Calculated properties

C8H10N14O4 (P-1, #2) by r²SCAN+rVV10 => B_0 18 GPa
Th2Ni17-type Y2Zn17 by r2SCAN meta-GGA => B_0 95 GPa
Cd2BeTe3 (Cc) by r²SCAN+rVV10 => B_0 48 GPa
Pt5Te4 (P21/c, #14) by r2SCAN meta-GGA => B_0 124 GPa